Computed values

1. GdMn4Al8 (space group #139), (110) facet, a half layer of Mn termination above 2 Al: DFT (r2SCAN) atom-projected moment m of the Mn atoms closest to the surface 3.80 Bohr magnetons, atom-projected moment m of the Gd atoms closest to the surface 7.25 Bohr magnetons
2. BaCo2Ge2 (space group #139), (103) facet, Co termination above Ge: DFT (r2SCAN) atom-projected moment m of the Co atoms closest to the surface 1.67 Bohr magnetons
3. Li2Cu2TeO6 (space group #12), (001) facet, a half layer of Li termination above 2 O, pattern: 1 of 2 that end so: DFT (r2SCAN) atom-projected moment m of the Cu atoms closest to the surface 0.65 Bohr magnetons
4. Sc2Co3Ir (space group #166), (0001) facet, a half layer of Ir termination above Sc: DFT (r2SCAN) atom-projected moment m of the Co atoms closest to the surface 1.75 Bohr magnetons
5. spinel Ni3O4, (100) facet, a half layer of Ni termination above Ni2O4: DFT (r2SCAN) atom-projected moment m of the Ni atoms closest to the surface 1.39 Bohr magnetons
6. Ti2Bi (space group #139), (001) facet, Bi termination above Ti: DFT (r2SCAN) atom-projected moment m of the Ti atoms closest to the surface 1.44 Bohr magnetons
7. ferropseudobrookite (ferrous dititanate), (023) facet, O termination above O, O and O: r2SCAN+U atom-projected moment m of the Fe atoms closest to the surface 3.39 Bohr magnetons
8. half-Heusler MnPtSn (space group F-43m), (100) surface, ending in half a plane of Pt over MnSn: DFT (r2SCAN) atom-projected moment m of the Mn atoms closest to the surface 4.12 Bohr magnetons
9. β-nickel sulphide, (11-20) facet, S termination above Ni: DFT (r2SCAN) atom-projected moment m of the Ni atoms closest to the surface 0.00 Bohr magnetons
10. HoMn2Ge2 (space group #139), (101) facet, Ge termination above Mn: DFT (r2SCAN) (remark: 4f moments left out) atom-projected moment m of the Mn atoms closest to the surface 3.95 Bohr magnetons